Calculated properties

According to HSE06, alpha-bismuth oxide [P2_1/c, No. 14] has a mean free path above which phonons carry half of the heat at 300 K (Boltzmann transport, HSE06) of 14.3 nm, a Tr(κ_L)/3 of the isotope-pure crystal at 300 K from the phonon Boltzmann equation with HSE06 of 1.77 W/m·K, a relative contribution of four-phonon processes to the scattering of heat-carrying modes at 300 K, from the Boltzmann transport equation with HSE06 of 10.7 % and a phonon thermal conductivity in the direction of highest conductivity at 300 K from HSE06 Boltzmann transport calculations of 2.25 W/m·K.